First-principles data

Crystal	Functional	Remark	Result
rhombohedral RbLuS2(10-14) on top of monoclinic As2Se3(010)	r2SCAN+rVV10 with HSE06 band edges	-	hole barrier from RbLuS2 into As2Se3 0.06 eV; electron barrier from As2Se3 into RbLuS2 1.33 eV
P-4m2 InGaAs2(100) [zincblende (110)] on P-4m2 AlInP2(112) [zincblende (110)], fit 4	r2SCAN+rVV10 with dielectric-dependent hybrid r2SCAN band edges	not checked against measurements	hole barrier from InGaAs2 into AlInP2 0.86 eV; electron barrier from AlInP2 into InGaAs2 -0.92 eV
orthorhombic Sc2S3(001) on top of chalcopyrite CaGeN2(100)	r2SCAN+rVV10 with HSE06 band edges	-	hole barrier from Sc2S3 into CaGeN2 0.373 eV; electron barrier from CaGeN2 into Sc2S3 -1.70 eV
Fm-3m GeTe(100) on P21/c NdS2(100)	r2SCAN+rVV10 with HSE06 band edges	4f levels left out	hole barrier from GeTe into NdS2 1.10 eV; electron barrier from NdS2 into GeTe 0.366 eV